DFT results

orthorhombic Ba2ZnAs2(110)/tetragonal AgLaOS(102) heterojunction / r2SCAN+rVV10 with HSE06 band edges / valence offset (film less substrate): 1.26 eV / conduction offset (film less substrate): -0.02 eV
cubic K2Pt(111)/tetragonal CuGaS2(103) heterojunction, coincidence cell 2 / r2SCAN+rVV10 with HSE06 band edges / valence offset (film less substrate): 0.646 eV / conduction offset (film less substrate): 0.287 eV